Calculated properties

CuPt2Zn (space group Pmmm) / GGA-PBEsol / unit cell volume (4 atoms): 54.45 Å³ / volume per atom: 13.61 Å³
Cd2Sn2SSeTe2 (space group R3m) / PET-OMat-S (machine-learned potential) / unit cell volume (hexagonal axes): 659.9 Å³ / number of atoms in the cell: 24
AlIn3N4 (space group P-43m) / GGA-PBEsol / volume of the conventional unit cell: 112.5 Å³ / number of formula units Z: 1
CaNaP (space group P-62m) / PET-MAD-S 1.6+D3(BJ) (machine-learned potential) / unit cell volume (9 atoms): 197.8 Å³